DFT results

K$_2$Cu$_2$HfS$_4$ (space group P4$_2$/mcm) by DFT-PBE -> mass density 3.98 g/cc, energy relative to competing phases 42 meV per atom, cohesive energy (E$_{coh}$) 4.12 eV/atom
RbAs$_4$O$_6$Br (space group P6/mmm) by r2SCAN+rVV10 -> mass density 4.31 g/cc, energy relative to competing phases -39 meV per atom, cohesive energy (E$_{coh}$) 4.09 eV/atom